{"compound": "Y2NbRu3", "space_group": "Cmmm", "method": "r²SCAN", "⟨V_Bader⟩(Y) [Å^3]": 13.9, "⟨V_Bader⟩(Nb) [Å^3]": 14.1, "⟨V_Bader⟩(Ru) [Å^3]": 22.5}